DFT results

PBEsol+DMFT run on orthorhombic Ba₂PdRhSn₄ (space group Amm2), 6 GPa finished: Sommerfeld coefficient = 8.104 mJ/(mol K²)
DFT (r2SCAN) run on monoclinic Nb₅Ta₆ (space group C2/m) finished: convex hull distance ΔE_hull = 5 meV per atom, E_coh = 7.26 eV per atom, DOS at the Fermi level = 1.27 per eV per atom, γ_band = 33.0 mJ/(mol K²), ρ_calc = 12.97 g/cm³, DFT+SOC formation energy = -0.004 eV per atom
DFT (r2SCAN) run on tetragonal HPtZr (space group P4/nmm) finished: convex hull distance ΔE_hull = 0.0 meV per atom, E_coh = 5.48 eV per atom, DOS at the Fermi level = 0.30 per eV per atom, γ_band = 2.13 mJ/(mol K²), ρ_calc = 11.93 g/cm³, DFT+SOC formation energy = -0.894 eV per atom
DFT (r2SCAN) run on monoclinic Ce₆Mg₂Pu (space group C2/m) finished: convex hull distance ΔE_hull = 0.0 meV per atom, E_coh = 3.46 eV per atom, DOS at the Fermi level = 1.29 per eV per atom, γ_band = 27.27 mJ/(mol K²), ρ_calc = 7.49 g/cm³, DFT+SOC formation energy = -0.065 eV per atom
DFT (r2SCAN) run on hexagonal B₄FeV (space group P6/mmm) finished: convex hull distance ΔE_hull = 96 meV per atom, E_coh = 6.07 eV per atom, DOS at the Fermi level = 0.15 per eV per atom, γ_band = 2.10 mJ/(mol K²), ρ_calc = 5.41 g/cm³
r2SCAN+rVV10 run on glassy Si₄₆Te₃₁S₂₃ (remark: a learned potential made the glass) finished: vibrational entropy at room temperature = 3.79 k_B per atom, zero-point energy per atom = 44.3 meV per atom
DFT (r2SCAN) run on tetragonal OSbYZn (space group P4/nmm) finished: constant-volume heat capacity at 50 K = 31.6 J/(mol K), constant-volume heat capacity at 100 K = 59.2 J/(mol K), constant-volume heat capacity at 200 K = 82.4 J/(mol K), constant-volume heat capacity at 298 K = 90.8 J/(mol K), constant-volume heat capacity at 600 K = 97.2 J/(mol K), constant-volume heat capacity at 1000 K = 98.8 J/(mol K)
DFT (r2SCAN) run on trigonal BaBiGa (space group P3m1) finished: lowest zone-centre optic mode frequency (negative when imaginary) = 84.28 cm^-1, directionally averaged linear coefficient of thermal expansion (CTE) at room temperature = 17.11 10⁻⁶/K, macroscopic Grüneisen parameter at room temperature = 1.492, constant-pressure heat capacity (Cp) at room temperature = 75.12 J/(mol K), S at 298.15 K = 145.14 J/(mol K)
PBEsol+DMFT run on tetragonal C₃HfNbTi (space group I4mm) finished: Sommerfeld coefficient = 3.804 mJ/(mol K²)
DFT (r2SCAN) run on tetragonal AuMo₂Ti₃ (space group P4/mmm) finished: convex hull distance ΔE_hull = 43 meV per atom, E_coh = 5.05 eV per atom, DOS at the Fermi level = 0.92 per eV per atom, γ_band = 12.96 mJ/(mol K²), ρ_calc = 9.15 g/cm³, DFT+SOC formation energy = -0.270 eV per atom
r2SCAN+rVV10 run on monoclinic CsNa₂Te₂ (space group P2₁/m) finished: convex hull distance ΔE_hull = 51 meV per atom, E_coh = 2.66 eV per atom, DOS at the Fermi level = 0.06 per eV per atom, γ_band = 0.65 mJ/(mol K²), ρ_calc = 3.90 g/cm³, DFT+SOC formation energy = -1.048 eV per atom
DFT (r2SCAN) run on rhombohedral ordered Ba₀.₇₅Sr₀.₂₅Si₂ (space group R32) finished: directionally averaged linear coefficient of thermal expansion (CTE) at room temperature = 11.36 10⁻⁶/K, macroscopic Grüneisen parameter at room temperature = 1.318, constant-pressure heat capacity (Cp) at room temperature = 69.30 J/(mol K), S at 298.15 K = 94.50 J/(mol K)
DFT (r2SCAN) run on rhombohedral Cu₈In₃Sn (space group R3m) finished: convex hull distance ΔE_hull = 26 meV per atom, E_coh = 3.47 eV per atom, DOS at the Fermi level = 0.19 per eV per atom, γ_band = 5.3 mJ/(mol K²), ρ_calc = 9.10 g/cm³, DFT+SOC formation energy = -0.005 eV per atom
DFT (r2SCAN) run on monoclinic NiPtSb₄ (space group P2/m) finished: convex hull distance ΔE_hull = 11 meV per atom, E_coh = 3.77 eV per atom, DOS at the Fermi level = 0.33 per eV per atom, γ_band = 4.62 mJ/(mol K²), ρ_calc = 9.10 g/cm³, DFT+SOC formation energy = -0.345 eV per atom
DFT (r2SCAN) run on Sc2Ni2Si3 (space group Cmcm) finished: convex hull distance ΔE_hull = 15 meV per atom, E_coh = 5.31 eV per atom, DOS at the Fermi level = 0.43 per eV per atom, γ_band = 7.07 mJ/(mol K²), ρ_calc = 4.72 g/cm³
PBEsol+DMFT at 600 K with a fixed double counting run on hexagonal Ti₂Zr (space group P6/mmm) finished: magnetic-ion share of the DMFT DOS at the gap edge where that share is smaller (0 if gapless or if a wide band sets the gap) = 0.00 %, electronic heat capacity coefficient by DMFT = 9.45 mJ/(mol K²)
DFT (r2SCAN) run on melt-quenched amorphous Fe₈₂Ga₆B₁₂ (remark: a learned potential made the glass) finished: vibrational entropy at room temperature = 3.22 k_B per atom, zero-point energy per atom = 43.9 meV per atom
r2SCAN+rVV10 run on tetragonal BaPd₂Sb₂ (space group I4/mmm) finished: convex hull distance ΔE_hull = 12 meV per atom, E_coh = 4.20 eV per atom, DOS at the Fermi level = 0.39 per eV per atom, γ_band = 4.55 mJ/(mol K²), ρ_calc = 8.02 g/cm³, DFT+SOC formation energy = -0.856 eV per atom
DFT (r2SCAN) run on tetragonal Mo₄Nb₃ (space group I4/mmm) finished: convex hull distance ΔE_hull = 2 meV per atom, E_coh = 6.10 eV per atom, DOS at the Fermi level = 0.54 per eV per atom, γ_band = 8.89 mJ/(mol K²), ρ_calc = 9.50 g/cm³
r2SCAN+rVV10 run on CdZnTe2 (space group R3m) finished: constant-volume heat capacity at 50 K = 47.6 J/(mol K), constant-volume heat capacity at 100 K = 78.4 J/(mol K), constant-volume heat capacity at 200 K = 93.6 J/(mol K), constant-volume heat capacity at 298 K = 96.8 J/(mol K), constant-volume heat capacity at 600 K = 99.2 J/(mol K), constant-volume heat capacity at 1000 K = 99.6 J/(mol K)
DFT (r2SCAN) run on jagüéite (Cu₂Pd₃Se₄) finished: convex hull distance ΔE_hull = 26 meV per atom, E_coh = 3.64 eV per atom, DOS at the Fermi level = 0.15 per eV per atom, γ_band = 3.15 mJ/(mol K²), ρ_calc = 7.91 g/cm³ [observed: density 8.02 g/cm³ (jagueite, natural, slightly Ag-bearing, X-ray density)]
DFT (r2SCAN) run on tetragonal Ge₂ScTi₂Y (space group P4mm) finished: convex hull distance ΔE_hull = 13 meV per atom, E_coh = 5.01 eV per atom, DOS at the Fermi level = 0.32 per eV per atom, γ_band = 4.44 mJ/(mol K²), ρ_calc = 5.21 g/cm³
r2SCAN, harmonic, at constant volume run on La5Se4I (space group R-3m) finished: r2SCAN harmonic phonon heat capacity at 298 K = 242 J/(mol K)
r2SCAN+U run on orthorhombic CaCo₂F₈Zn (space group Cmmm) finished: vibrational entropy at 50 K = 23 J/(mol K), vibrational entropy at 100 K = 83 J/(mol K), vibrational entropy at 200 K = 205 J/(mol K), vibrational entropy at 298 K = 302 J/(mol K), vibrational entropy at 600 K = 496 J/(mol K), vibrational entropy at 1000 K = 644 J/(mol K)
PBEsol+DMFT run on cubic ordered BaTa₀.₅Nb₀.₅O₃ (space group Fm-3m) finished: Sommerfeld coefficient = 4.485 mJ/(mol K²)
DFT (r2SCAN) run on tetragonal GaRhRuV (space group P4mm) finished: convex hull distance ΔE_hull = 72 meV per atom, E_coh = 5.33 eV per atom, DOS at the Fermi level = 0.63 per eV per atom, γ_band = 5.92 mJ/(mol K²), ρ_calc = 9.97 g/cm³
DFT (r2SCAN) run on Ti4Nb3Pt2 (space group P-3m1) finished: convex hull distance ΔE_hull = 49 meV per atom, E_coh = 6.02 eV per atom, DOS at the Fermi level = 0.54 per eV per atom, γ_band = 11.52 mJ/(mol K²), ρ_calc = 9.81 g/cm³, DFT+SOC formation energy = -0.537 eV per atom
DFT (r2SCAN) run on tetragonal Ag₂O₄P (space group I4/mmm) finished: vibrational entropy at 50 K = 33.6 J/(mol K), vibrational entropy at 100 K = 74.9 J/(mol K), vibrational entropy at 200 K = 138.6 J/(mol K), vibrational entropy at 298 K = 186.2 J/(mol K), vibrational entropy at 600 K = 287.7 J/(mol K), vibrational entropy at 1000 K = 371.0 J/(mol K)
DFT (r2SCAN) run on cubic Be₅Pd (space group F-43m) finished: vibrational entropy at 50 K = 1.8 J/(mol K), vibrational entropy at 100 K = 12.6 J/(mol K), vibrational entropy at 200 K = 45.6 J/(mol K), vibrational entropy at 298 K = 81.0 J/(mol K), vibrational entropy at 600 K = 165.0 J/(mol K), vibrational entropy at 1000 K = 236.4 J/(mol K)
DFT (r2SCAN) run on Cs2Zr(IO3)6 (space group R-3) finished: constant-volume heat capacity at 50 K = 167 J/(mol K), constant-volume heat capacity at 100 K = 305 J/(mol K), constant-volume heat capacity at 200 K = 451 J/(mol K), constant-volume heat capacity at 298 K = 532 J/(mol K), constant-volume heat capacity at 600 K = 624 J/(mol K), constant-volume heat capacity at 1000 K = 653 J/(mol K)
DFT (r2SCAN) run on Zr6Co2Rh (space group Immm) finished: convex hull distance ΔE_hull = 48 meV per atom, E_coh = 5.74 eV per atom, DOS at the Fermi level = 0.77 per eV per atom, γ_band = 16.29 mJ/(mol K²), ρ_calc = 7.44 g/cm³
DFT (r2SCAN) run on rhombohedral Ir₄La₈Rh (space group R-3m) finished: convex hull distance ΔE_hull = 32 meV per atom, E_coh = 5.73 eV per atom, DOS at the Fermi level = 0.71 per eV per atom, γ_band = 21.7 mJ/(mol K²), ρ_calc = 8.05 g/cm³, DFT+SOC formation energy = -0.667 eV per atom